Computed values

Crystal  Symmetry  Case  Theory  Hole mobility along the highest-mobility axis (full matrix elements) [cm² V⁻¹ s⁻¹]  Hole mobility perpendicular to the c axis in a tetragonal, trigonal or hexagonal crystal [cm² V⁻¹ s⁻¹]  Hole mobility parallel to the c axis of a uniaxial crystal [cm² V⁻¹ s⁻¹]  Hole mobility weighted by the density-of-states effective mass to the power 3/2 [cm² V⁻¹ s⁻¹]  Hole transport lifetime τtr [fs]  p-type Seebeck coefficient magnitude predicted by that model for 10¹⁸ carriers/cm³ [μV K⁻¹]
hexagonal GeSi  No. 187  carriers: holes  PBEsol, with HSE06's band energies  5400  5400  1800  620  800  250